First-principles data

With DFT-r2SCAN, we obtain for orthorhombic Ca4Ag3Ge (space group No. 31) a net magnetization of 0.00 μ_B/atom.